Al5P2AsBi2 [C2, monoclinic] by r²SCAN+SOC -> computed smallest direct gap 1.436 eV